{"compound": "Sc2Co2Zn", "space_group": "C2/c, monoclinic", "method": "r2SCAN meta-GGA", "energy above hull [meV/atom]": 108, "cohesive energy [eV/atom]": 4.02, "states at Fermi level [per eV per atom]": 0.54, "unenhanced Sommerfeld coefficient [mJ/(mol K²)]": 6.30, "density [g/cm³]": 5.78}
{"compound": "ErZn11Al", "space_group": "C2/m, monoclinic", "method": "r2SCAN meta-GGA", "energy above hull [meV/atom]": 7, "states at Fermi level [per eV per atom]": 0.21, "unenhanced Sommerfeld coefficient [mJ/(mol K²)]": 6.5, "density [g/cm³]": 7.70}